strontium aluminum zirconium oxide Sr2AlZrO6 [Fm-3m, no. 225]; HSE06; computed gap of one spin: 6.34 eV
NiMnAsO6 [P-31c, no. 163]; HSE06; computed gap of one spin: 4.00 eV
rhombohedral perovskite LaNiO3; HSE06; computed gap of one spin: 3.81 eV
potassium cerium uranium telluride K3CeU3Te8 [R-3m, no. 166]; HSE06; computed gap of one spin: 2.35 eV
sodium manganese chromium telluride Na3Mn2CrTe6 [C2/m, no. 12]; HSE06; computed gap of one spin: 2.06 eV
MnF3 [Pm-3m]; HSE06; computed gap of one spin: 7.36 eV
EuAgP [P63/mmc]; HSE06; computed gap of one spin: 1.03 eV
calcium lanthanum manganese oxide CaLa3Mn4O12 [Pm, no. 6]; HSE06; computed gap of one spin: 4.85 eV
NaMg(CO3)2 [R-3, no. 148]; HSE06; computed gap of one spin: 7.95 eV
vanadium tungsten oxide VWO4 [Pbcn, no. 60]; HSE06; computed gap of one spin: 4.38 eV
calcium yttrium manganese oxide Ca3YMn4O12 [Pm, no. 6]; HSE06; computed gap of one spin: 4.08 eV
Ba4MnAs4 [P42/nmc]; HSE06; computed gap of one spin: 1.50 eV